Calculations on monoclinic VSn2Ba3O9 (space group C2/m) with HSE06 yield a calculated band gap of 2.87 eV.